formula  space group  theory  remark  result
GaSbO3  R-3  r2SCAN+rVV10  -  energy above hull 23 meV/atom; cohesive energy 4.65 eV/atom; density 5.43 g/cm³; formation energy with spin-orbit coupling -1.769 eV/atom
RbTl(BH4)2  R-3m, #166  r2SCAN  -  energy above hull 6 meV/atom; cohesive energy 3.09 eV/atom; density 3.31 g/cm³; formation energy with spin-orbit coupling -0.250 eV/atom
CsAg2Ca2F7  I4/mmm  r2SCAN  -  energy above hull 76 meV/atom; cohesive energy 4.33 eV/atom; density 4.45 g/cm³
CsNa2CrO4  I-42m, #121  r2SCAN+U  -  energy above hull 27 meV/atom; density 3.70 g/cm³
Cu3B2P2O9(HPO4)(OH)2  Cc, #9  r2SCAN+U  -  energy above hull 5 meV/atom; density 3.64 g/cm³
Cs6ZnFeO5  Cm, #8  r2SCAN+U+rVV10  -  energy above hull 8 meV/atom; density 5.09 g/cm³
Rb3Y2InS6  C2/m, #12  r2SCAN+rVV10  -  energy above hull 42 meV/atom; cohesive energy 4.50 eV/atom; density 3.89 g/cm³
Cs2TlYCl6  P2_1/c, #14  r2SCAN+rVV10  -  energy above hull 16 meV/atom; cohesive energy 3.93 eV/atom; density 3.71 g/cm³; formation energy with spin-orbit coupling -2.296 eV/atom
Yb4Zr3O12  P1  r2SCAN  -  energy above hull 0.0 meV/atom; cohesive energy 6.74 eV/atom; density 7.96 g/cm³; formation energy with spin-orbit coupling -3.646 eV/atom
Li3US4  P2/c  r2SCAN  -  energy above hull 0.0 meV/atom; cohesive energy 4.35 eV/atom; density 4.20 g/cm³; formation energy with spin-orbit coupling -1.609 eV/atom
K4InBr4Cl  I4/m, #87  r2SCAN+rVV10  -  energy above hull 24 meV/atom; cohesive energy 3.13 eV/atom; density 3.04 g/cm³
yttrium orthoborate  Cmcm, #63  r2SCAN  -  energy above hull 64 meV/atom; cohesive energy 7.08 eV/atom; density 4.01 g/cm³
CsAlP2S7  C2, #5  r2SCAN+rVV10  -  energy above hull 0.0 meV/atom; cohesive energy 3.80 eV/atom; density 2.71 g/cm³
LaGeF7  P2_1/c, #14  r2SCAN  -  energy above hull 0.0 meV/atom; cohesive energy 5.04 eV/atom; density 4.32 g/cm³
Y6IrBr10  P-1  r2SCAN+rVV10  -  energy above hull 0.0 meV/atom; cohesive energy 4.72 eV/atom; density 4.82 g/cm³; formation energy with spin-orbit coupling -1.864 eV/atom
RbPrHgTe3  Cmcm, #63  r2SCAN+rVV10  4f levels left out  energy above hull 0.0 meV/atom; density 6.16 g/cm³; formation energy with spin-orbit coupling -1.174 eV/atom
Sr4RhBr5  C2/m, #12  r2SCAN+rVV10  -  energy above hull 68 meV/atom; cohesive energy 3.91 eV/atom; density 4.15 g/cm³
RbK5Te3  C2/c  r2SCAN+rVV10  -  energy above hull 13 meV/atom; cohesive energy 2.64 eV/atom; density 2.68 g/cm³; formation energy with spin-orbit coupling -1.194 eV/atom
Fe9Ti3O16  Pnnm  r2SCAN+U  -  energy above hull 13 meV/atom; density 4.84 g/cm³
C10H14N4O2  Cc, #9  r2SCAN+rVV10  -  energy above hull 237 meV/atom; cohesive energy 4.64 eV/atom; density 1.48 g/cm³
AcWN3  R3c, #161  r2SCAN  -  energy above hull 0.0 meV/atom; cohesive energy 6.37 eV/atom; density 11.07 g/cm³; formation energy with spin-orbit coupling -1.185 eV/atom
PuP5  P21/m  r2SCAN  -  energy above hull 5 meV/atom; cohesive energy 3.92 eV/atom; density 5.67 g/cm³; formation energy with spin-orbit coupling -0.536 eV/atom
cerium oxyselenide  P-3m1, #164  r2SCAN  -  energy above hull 0.0 meV/atom; cohesive energy 6.55 eV/atom; density 6.51 g/cm³
K3Pm2SmO6  C2/m, #12  r2SCAN  4f levels left out  energy above hull 0.0 meV/atom; density 5.23 g/cm³
Fr2UCl6  P-3m1, #164  r2SCAN+U  -  energy above hull 0.0 meV/atom; density 4.77 g/cm³
ordered K0.5Li0.5TlCl4  I-4, #82  r2SCAN+rVV10  -  energy above hull 48 meV/atom; cohesive energy 2.81 eV/atom; density 3.81 g/cm³; formation energy with spin-orbit coupling -1.321 eV/atom
Cu3TaTe2Se2  Cmm2  r2SCAN+rVV10  -  energy above hull 2 meV/atom; cohesive energy 4.32 eV/atom; density 6.81 g/cm³; formation energy with spin-orbit coupling -0.426 eV/atom
BaYF5  C2/c, #15  r2SCAN  -  energy above hull 8 meV/atom; cohesive energy 5.89 eV/atom; density 5.09 g/cm³
Li2NiZrO4  I-4m2  r2SCAN+U  -  energy above hull 16 meV/atom; density 4.91 g/cm³
GaGeI  Cmcm, #63  r2SCAN+rVV10  -  energy above hull 0.0 meV/atom; cohesive energy 3.13 eV/atom; density 4.98 g/cm³; formation energy with spin-orbit coupling -0.270 eV/atom
RbAlCl4  Pnma  r2SCAN+rVV10  -  energy above hull 0.0 meV/atom; cohesive energy 3.74 eV/atom; density 2.41 g/cm³
Na2CaP4O12  P4/nbm, #125  r2SCAN  -  energy above hull 0.0 meV/atom; cohesive energy 5.30 eV/atom; density 2.90 g/cm³